Computed values

| crystal | space group | case | functional | remark | result |
|---|---|---|---|---|---|
| monoclinic AlAs₃O₉ | No. 9 | - | DFT (r2SCAN) | - | elastic tensor component C46 2.8 GPa |
| VAg | P4/nmm | on the lattice of TiAg | TM | doubtful: the cell isn't fully relaxed | DOS near EF (about ±0.2 eV) 1.049 states/eV per atom; average vF 2.764 10⁵ m/s; spin polarisation in the vicinity of the Fermi level 56.35 %; maximum site-projected spin moment 0.872 μB |
| orthorhombic Mg₈In₂Ga | No. 71 | - | DFT (r2SCAN) | - | interband contribution to ε2 at 3 eV 8.5; interband contribution to ε2 at 5 eV 1.2 |
| SrNi2Ir | R-3m | - | DFT (r2SCAN) | - | electronic density of states at the Fermi level N(EF) 1.25 per eV per atom |
| monoclinic La₂CuIrO₆ | No. 12 | - | DFT (r2SCAN) | - | magnetic moment 0.00 μB per atom |
| tetragonal MnPd₇Te₂ | No. 139 | - | DFT (r2SCAN) | metallic, and in good metals electrons carry most of the heat | ratio of bulk to shear moduli (K/G) 3.66; vl 4.26 km/s; transverse speed of sound 1.91 km/s; average sound velocity 2.15 km/s; Debye temperature 245 K; theoretical minimum κL 0.66 W/mK |
| orthorhombic SmLuO₃ | No. 62 | (1 0 0) surface plane | DFT (r2SCAN) | 4f levels left out | surface ionization potential 5.58 eV |
| tetragonal CeGdO₂Br₂ | No. 99 | - | r²SCAN+rVV10 | - | density of states effective mass for electrons 1.9 m0; electron effective density of states (Nc) at room temperature 6.4e+19 cm^-3; energy distance to the next-lowest conduction band with the same spin orientation 0.33 eV; absolute energy difference between the majority- and minority-spin conduction band edges 0.57 eV; hole effective mass 40 m0; valence-band density-of-states effective mass 16 m0 |
| hexagonal SrTiSn₃ | No. 194 | (112̄0) surface plane, 10.4 Å film | DFT (PBEsol) | - | DOS near EF (about ±0.2 eV) 0.759 states/eV per atom |
| tetragonal Ti₃Ru₂Al | No. 123 | - | r²SCAN+rVV10 | - | formation enthalpy -0.66 eV per atom |
| LiNpSe2 | R-3m | - | DFT (r2SCAN) | - | energy above the ground-state hull 12 meV/atom; cohesive energy 4.50 eV per atom; calculated density 6.75 g/cm³; E_form (SOC) -1.702 eV per atom |
| film of GaGeTe (0001) on GeS (001) | - | - | r²SCAN+rVV10 | - | W_sep 0.20 J/m²; shortest distance across the interface 3.45 Å; interfacial dipole energy -0.15 eV |
| Li2MnTeO6 | R3 | spins up-up-down | DFT (PBEsol) | - | avg. NN distance rNN 1.906 Å |
| film of HfGe₂ (021) on AgGaS₂ (101) | - | - | r²SCAN+rVV10 | this method failed a lab check: work of separation | W_sep 1.18 J/m² |
| gamma-K₂CO₃ | - | - | DFT (r2SCAN) | - | elastic tensor component C44 11.9 GPa; elastic tensor component C55 15.9 GPa; elastic tensor component C66 24.2 GPa; elastic tensor component C15 -16.3 GPa; elastic tensor component C25 -0.5 GPa; elastic tensor component C35 -4.8 GPa |
| wolframite InTaO₄ | No. 13 | oxygen self-interstitial | r²SCAN with HSE06 band edges | - | unpaired electron count at charge +2 0.00; unpaired electron count at charge +1 1; unpaired electron count at charge 0 0.00; unpaired electron count at charge -2 0.00 |